Calculated properties

OFR2 run on Mo3S4Se2 (Cm, #8), +3% biaxial strain in the (001) plane, other dimensions held (remark: doubtful) finished: conduction-band effective mass = 0.66 mₑ
hybrid DFT (HSE06) run on scheelite-type scandium vanadate (I41/a, #88), scandium-site zirconium (Zr_Sc) (remark: further charges may be stable) finished: (0/1+) defect level above the top of the valence band = 2.80 eV, (0/1+) defect level below the bottom of the conduction band = 1.17 eV
TM run on FeIr2 (C2/m, #12), spins parallel finished: magnetic moment per atom = 0.78 μB per atom
DFT (LDA) run on W3Cr (Fm-3m, #225), (1 1 0) facet, 6.5 Å film (remark: doubtful: it includes the strain energy of another functional's geometry) finished: surface energy γ = 3.67 J m⁻²
r2SCAN+rVV10 run on C8H6Cl4CuN4 (P21/c, #14) finished: compression modulus = 18 GPa
hybrid DFT (HSE06) run on ScMn2Ga4 (I4/mmm, #139) (remark: doubtful) finished: minimum optical phonon frequency ω_min at the Γ point (imaginary modes negative) = 71.31 1/cm
hybrid DFT (HSE06) run on PdC10N2H10Cl6 (P-1, #2) finished: calculated E_gap = 3.43 eV
hybrid DFT (HSE06) run on Y3ScO6 (R-3, #148), oxygen-site chlorine (Cl_O), site 18f at 0.03 0.21 0.4 finished: E_ZPL (hole capture, initial charge 0) = 5.37 eV, reorganisation energy λ for hole capture by a centre of charge 0 = 1.35 eV, ⟨ħω⟩ (h⁺ capture, initial q = 0) = 51 meV, lower limit on the Huang–Rhys factor for hole capture by a center of charge 0 = 26.4, classical activation energy for non-radiative capture of a hole by the defect with charge 0 = 2.98 eV, free-to-bound emission peak (radiative hole capture, initial q = 0) = 4.01 eV